## HfTeO5 in C2/c, wavelength: 193, thickness: 2000, diameter: 80, bias: 5, gap: G0W0, bands: semilocal
a photodiode's simulation (drift-diffusion, with G0W0's gap and AMSET on r2SCAN's bands) results
PD bandwidth: 3.95 GHz
QE at 193 nm: 100 %
η × f_3dB: 3.95 GHz
saturation current density J_sat: 468.1 A/cm²

## CaGeO3 wollastonite in P-1, triclinic, wavelength: 193, thickness: 2000, diameter: 50, bias: 3, gap: HSE06, bands: semilocal, electron mobility: 32
a photodiode's simulation (drift-diffusion from r2SCAN and HSE06, with an input set by hand) results
remark: with an input set by hand
PD bandwidth: 2.58 GHz
QE at 193 nm: 100 %
η × f_3dB: 2.58 GHz
saturation current density J_sat: 171.0 A/cm²